First-principles data

- CoFeMn2 in F-43m, No. 216: r²SCAN modulus of rigidity (G) 55.2 GPa, elastic modulus (E) 144 GPa, Poisson ratio 0.30, density 7.39 g/cm3, bulk modulus 122 GPa, universal anisotropic index 5.5
- Ti3Co2Pt in P4/mmm: r²SCAN modulus of rigidity (G) 65.6 GPa, elastic modulus (E) 175 GPa, Poisson ratio 0.33, density 8.89 g/cm3, bulk modulus 174 GPa, universal anisotropic index 0.32
- Rh2MgY in Fm-3m, No. 225: r²SCAN modulus of rigidity (G) 50.6 GPa, elastic modulus (E) 133 GPa, Poisson ratio 0.31, density 7.62 g/cm3, bulk modulus 119 GPa, universal anisotropic index 0.00
- MoMn2Se4 in P1, No. 1: r²SCAN modulus of rigidity (G) 19.9 GPa, elastic modulus (E) 49.4 GPa, Poisson ratio 0.24, density 5.59 g/cm3, bulk modulus 31.7 GPa, universal anisotropic index 1.4
- GaPd2Ca2 in C2/c, No. 15: r²SCAN modulus of rigidity (G) 29.9 GPa, elastic modulus (E) 78.2 GPa, Poisson ratio 0.31, density 5.65 g/cm3, bulk modulus 67.4 GPa, universal anisotropic index 0.40
- ZnRu4Cr3 in Im-3m, No. 229: r²SCAN modulus of rigidity (G) 81 GPa, elastic modulus (E) 216 GPa
- PbSiO4 in P3_121, No. 152: r²SCAN modulus of rigidity (G) 10 GPa, elastic modulus (E) 26 GPa
- ZnBa3Te2O9 in P-3m1, No. 164: r²SCAN modulus of rigidity (G) 57.5 GPa, elastic modulus (E) 150 GPa, Poisson ratio 0.30, density 6.75 g/cm3, bulk modulus 128 GPa, universal anisotropic index 0.78
- Fe2Sr2BaO6 in I4/mmm, No. 139: r2SCAN+U modulus of rigidity (G) 54.1 GPa, elastic modulus (E) 140 GPa, Poisson ratio 0.30, density 5.40 g/cm3, bulk modulus 116 GPa, universal anisotropic index 1.2
- Ni3Co13 in Amm2, No. 38: r²SCAN modulus of rigidity (G) 101 GPa, elastic modulus (E) 265 GPa
- RhTaTi in Cmcm, No. 63: r²SCAN modulus of rigidity (G) 75.5 GPa, elastic modulus (E) 202 GPa, Poisson ratio 0.33, density 11.6 g/cm3, bulk modulus 203 GPa, universal anisotropic index 0.27
- C5H11NNiO7S in P21: r2SCAN+rVV10 modulus of rigidity (G) 9.0 GPa, elastic modulus (E) 24.2 GPa, Poisson ratio 0.35, density 2.06 g/cm3, bulk modulus 25.8 GPa, universal anisotropic index 1.9
- CdHg2MgSe4 in I-42m, No. 121: r2SCAN+rVV10 modulus of rigidity (G) 13.9 GPa, elastic modulus (E) 38.3 GPa, Poisson ratio 0.38, density 6.32 g/cm3, bulk modulus 52.5 GPa, universal anisotropic index 1.4
- In2Sr4N in I4_1/amd, No. 141: r²SCAN modulus of rigidity (G) 25.5 GPa, elastic modulus (E) 62.1 GPa, Poisson ratio 0.22, density 4.69 g/cm3, bulk modulus 36.7 GPa, universal anisotropic index 0.14; vs expt.: density = 4.69 g/cm³ (tetragonal, calculated from X-ray cell)
- InZr2N in P6_3/mmc, No. 194: r2SCAN+rVV10 modulus of rigidity (G) 89 GPa, elastic modulus (E) 221 GPa
- Ir2Mg4B3 in C2/m, No. 12: r²SCAN modulus of rigidity (G) 55.1 GPa, elastic modulus (E) 145 GPa, Poisson ratio 0.32, density 6.66 g/cm3, bulk modulus 127 GPa, universal anisotropic index 2.4
- Rh6ZrGe3P in P-6m2, No. 187: r²SCAN modulus of rigidity (G) 85.0 GPa, elastic modulus (E) 226 GPa, Poisson ratio 0.33, density 9.83 g/cm3, bulk modulus 218 GPa, universal anisotropic index 0.06
- Al2GaN3 in Cm, No. 8: r2SCAN+rVV10 modulus of rigidity (G) 125 GPa, elastic modulus (E) 313 GPa
- Laves phase Fe3U2Ge: r²SCAN modulus of rigidity (G) 27 GPa, elastic modulus (E) 75 GPa
- GaSc3C in Pm-3m, No. 221: r²SCAN modulus of rigidity (G) 93.6 GPa, elastic modulus (E) 218 GPa, Poisson ratio 0.16, density 4.04 g/cm3, bulk modulus 108 GPa, universal anisotropic index 0.05
- C12H18 in P-1, No. 2: r2SCAN+rVV10 modulus of rigidity (G) 6.2 GPa, elastic modulus (E) 16.1 GPa, Poisson ratio 0.29, density 1.19 g/cm3, bulk modulus 12.2 GPa, universal anisotropic index 9.6
- VS (vanadium(II) sulfide) in P6_3/mmc, No. 194: r2SCAN+rVV10 modulus of rigidity (G) 68 GPa, elastic modulus (E) 167 GPa
- MnPSe4 in C2/m, No. 12: r2SCAN+rVV10 modulus of rigidity (G) 22.7 GPa, elastic modulus (E) 57.0 GPa, Poisson ratio 0.26, density 5.23 g/cm3, bulk modulus 29.9 GPa, universal anisotropic index 6.6
- ScV2Al4 in I4/mmm: PBEsol modulus of rigidity (G) 88 GPa, elastic modulus (E) 214 GPa
- ZnRu16V6Ta2Ge7 in Fm-3m, No. 225: r²SCAN modulus of rigidity (G) 127 GPa, elastic modulus (E) 326 GPa
- CaInP2O8 in C2/m, No. 12: r²SCAN modulus of rigidity (G) 32.7 GPa, elastic modulus (E) 85.1 GPa, Poisson ratio 0.30, density 3.66 g/cm3, bulk modulus 65.2 GPa
- GaMn6V5 in Immm, No. 71: r²SCAN modulus of rigidity (G) 76 GPa, elastic modulus (E) 177 GPa
- Al2AuAgTe4 in I-4, No. 82: r2SCAN+rVV10 modulus of rigidity (G) 18.6 GPa, elastic modulus (E) 50.0 GPa, Poisson ratio 0.35, density 6.04 g/cm3, bulk modulus 54.4 GPa, universal anisotropic index 0.77
- PdCoV6 in Pm-3, No. 200: r²SCAN modulus of rigidity (G) 101 GPa, elastic modulus (E) 261 GPa, Poisson ratio 0.29, density 7.51 g/cm3, bulk modulus 211 GPa, universal anisotropic index 0.34
- SnTiS4 in P2/m, No. 10: r2SCAN+rVV10 modulus of rigidity (G) 22.5 GPa, elastic modulus (E) 56.0 GPa, Poisson ratio 0.25, density 3.81 g/cm3, bulk modulus 26.6 GPa, universal anisotropic index 4.7
- RhMgP in Pnma, No. 62: r2SCAN+rVV10 modulus of rigidity (G) 62 GPa, elastic modulus (E) 163 GPa
- Y15Ge32 in P321: r²SCAN modulus of rigidity (G) 46 GPa, elastic modulus (E) 114 GPa